Calculated properties

At the r2SCAN+rVV10 level, K6Ti2S9 (P1) shows a density of 2.25 g/cm³ and a cohesive energy of 3.90 eV/atom. According to r²SCAN, TlPaO₃ (No. 221) has a density of 9.57 g/cm³ and a cohesive energy of 6.34 eV/atom. According to r2SCAN+U+rVV10, MnSbF₈ (No. 65) has a density of 4.47 g/cm³ and an energy above competing phases of 22 meV/atom. According to r²SCAN, Cs2CuF4 (I4/mmm) has a density of 5.08 g/cm³, an energy above competing phases of 29 meV/atom and a cohesive energy of 3.77 eV/atom. According to r²SCAN, SrFe₂OS₂ (No. 59) has a density of 4.13 g/cm³, an energy above competing phases of -6 meV/atom and a cohesive energy of 4.80 eV/atom. According to r2SCAN+rVV10, GeNb₂Te₄ (No. 14) has a density of 6.86 g/cm³, an energy above competing phases of -24 meV/atom and a cohesive energy of 4.49 eV/atom. According to r²SCAN, BaTaVN₄ (No. 82) (ISPIN = 1) has a density of 5.33 g/cm³ and a cohesive energy of 6.06 eV/atom. In experiments on ZnGeAs2 (I-42d), the density is 5.32 g/cm³ (chalcopyrite). At the r2SCAN+rVV10 level, chalcopyrite zinc germanium arsenide shows a density of 5.37 g/cm³, an energy above competing phases of -65 meV/atom and a cohesive energy of 3.18 eV/atom. At the GGA-PBE level, Y₂Hf₂Zr₃O₁₃ (No. 1) shows a density of 6.94 g/cm³, an energy above competing phases of 10 meV/atom and a cohesive energy of 7.50 eV/atom. At the r2SCAN+rVV10 level, PuAsTe (P4/nmm) shows a density of 9.66 g/cm³, an energy above competing phases of 22 meV/atom, a cohesive energy of 4.23 eV/atom and a states at Fermi level of 0.38 per eV per atom. According to r2SCAN+rVV10, RbNi(SeH)Se (No. 11) has a density of 4.19 g/cm³, an energy above competing phases of 88 meV/atom and a cohesive energy of 3.25 eV/atom. In the lab, NaAuF4 (I4/mcm) shows a density of 5.88 g/cm³ (KBrF4 type, powder, X-ray density). At the GGA-PBE level, NaAuF4 (I4/mcm) shows a density of 5.46 g/cm³, an energy above competing phases of -80 meV/atom and a cohesive energy of 3.20 eV/atom. In experiments on CuMn2O4 (Fd-3m), the density is 5.01 g/cm³. At the r²SCAN level, CuMn2O4 (Imma) shows a density of 5.49 g/cm³ and an energy above competing phases of 8 meV/atom. At the r2SCAN+rVV10 level, Li2InSn (P4/mmm) shows a density of 5.31 g/cm³, an energy above competing phases of 33 meV/atom, a cohesive energy of 2.67 eV/atom and a states at Fermi level of 0.31 per eV per atom. According to r2SCAN+rVV10, Li₃BiS₃ (No. 129) has a density of 3.96 g/cm³ and a cohesive energy of 3.48 eV/atom. According to rev-vdW-DF2, LiBC (lithium borocarbide) (No. 194) has a density of 2.17 g/cm³ and an energy above competing phases of -85 meV/atom. At the GGA-PBE level, Sc₅NiSi₂ (No. 63) shows a density of 3.63 g/cm³, an energy above competing phases of 38 meV/atom, a cohesive energy of 4.92 eV/atom and a states at Fermi level of 0.64 per eV per atom. At the r2SCAN+U level, KNiBO₃ (No. 198) shows a density of 3.30 g/cm³ and an energy above competing phases of 70 meV/atom. According to GGA-PBE, Ruddlesden-Popper SrLa2Al2O7 (I4/mmm) has a density of 5.97 g/cm³, an energy above competing phases of 19 meV/atom and a cohesive energy of 6.42 eV/atom. According to r²SCAN, Li₂MgTa₂O₇ (No. 2) has a density of 6.05 g/cm³, an energy above competing phases of 29 meV/atom and a cohesive energy of 6.31 eV/atom. At the HSE level, SrHfBiN (No. 129) shows a density of 7.78 g/cm³ and an energy above competing phases of 371 meV/atom. According to r²SCAN, NH₄In₂I₃ (No. 156) has a density of 4.45 g/cm³, an energy above competing phases of 26 meV/atom and a cohesive energy of 2.74 eV/atom. At the r2SCAN+rVV10 level, BaBeI₄ (No. 125) shows a density of 4.60 g/cm³, an energy above competing phases of 40 meV/atom and a cohesive energy of 3.32 eV/atom. At the GGA-PBEsol level, ZrNi₂P₂ (No. 139) shows a density of 7.07 g/cm³ and a states at Fermi level of 0.37 per eV per atom. At the r²SCAN level, U₄BN₃ (No. 221) shows a density of 13.56 g/cm³, an energy above competing phases of 194 meV/atom, a cohesive energy of 6.36 eV/atom and a states at Fermi level of 0.86 per eV per atom. According to r2SCAN+rVV10, K₃Zn₆Sb₄As₂ (No. 139) has a density of 4.98 g/cm³, an energy above competing phases of 10 meV/atom, a cohesive energy of 2.38 eV/atom and a states at Fermi level of 0.18 per eV per atom. At the r2SCAN+rVV10 level, Ni₃TlPbS₂ (No. 166) shows a density of 9.07 g/cm³, an energy above competing phases of -1 meV/atom, a cohesive energy of 4.13 eV/atom and a states at Fermi level of 0.53 per eV per atom. At the r2SCAN+rVV10 level, CuSiB₆S₂ (No. 2) shows a density of 3.13 g/cm³ and a cohesive energy of 5.48 eV/atom. According to GGA-PBE, LaPd₂B₂C (No. 139) has a density of 7.86 g/cm³, an energy above competing phases of 52 meV/atom, a cohesive energy of 5.86 eV/atom and a states at Fermi level of 0.36 per eV per atom. At the r²SCAN level, CsRbCo2O6 (Pmc21) shows a density of 4.04 g/cm³ and a cohesive energy of 3.87 eV/atom. According to r²SCAN, NiIr3 (Pm-3m) has a density of 19.48 g/cm³, an energy above competing phases of 80 meV/atom, a cohesive energy of 6.44 eV/atom and a states at Fermi level of 0.90 per eV per atom. At the r²SCAN level, Li₂Ba₂LaP₂ (No. 166) shows a density of 3.85 g/cm³, an energy above competing phases of 34 meV/atom, a cohesive energy of 3.52 eV/atom and a states at Fermi level of 0.37 per eV per atom.